Ta2VMoC4 (R3m, no. 160) by r2SCAN meta-GGA -> formation energy from the elements -0.47 eV per atom
OsPdAs (F-43m) by PET-OMat-S (machine-learned potential) -> formation energy from the elements 0.13 eV per atom
GaAlO3 (Pna21) by HSE06 hybrid DFT -> formation energy from the elements -2.53 eV per atom
NbMo2S5Se (Cm) by N12 (remark: doubtful: it includes the strain energy of another functional's geometry) -> formation energy from the elements -0.90 eV per atom
LaNiBi (P6_3/mmc, no. 194) by DFT (PBEsol) -> formation energy from the elements -0.63 eV per atom
BaAg4Zn4 (I4/m) by r2SCAN meta-GGA -> formation energy from the elements -0.12 eV per atom
GdSi (Pnma) by r2SCAN+D3 -> formation energy from the elements -0.88 eV per atom
RbCdCo2Br8 (R-3) by r2SCAN+U+rVV10 -> formation energy from the elements -0.85 eV per atom
Ca2RhGa (P2_1/m, no. 11) by r2SCAN meta-GGA -> formation energy from the elements -0.55 eV per atom
ZrRh2Cu (Fm-3m, no. 225) by r2SCAN meta-GGA -> formation energy from the elements -0.57 eV per atom
Bi2CoPtO8 (Cmmm, no. 65) by r2SCAN+U -> formation energy from the elements -0.98 eV per atom
RbLi2Bi (Pmmn, no. 59) by r2SCAN+rVV10 -> formation energy from the elements -0.60 eV per atom
Bi3SbTe6 (R-3m) by r2SCAN+rVV10 -> formation energy from the elements -0.24 eV per atom
La3Ag2Sn4 (C2/m, no. 12) by r2SCAN meta-GGA -> formation energy from the elements -0.71 eV per atom
As1.5Ni0.5Se3 (P2_1/c, no. 14), random solid solution by r2SCAN+rVV10 (remark: The cell didn't keep the structure that is given, since its atoms moved up to 0.9 Å from their sites, so its values are those of a distorted form) -> formation energy from the elements -0.07 eV per atom
ZrFe4Si2 (Pnnm, no. 58) by r2SCAN meta-GGA -> formation energy from the elements -0.41 eV per atom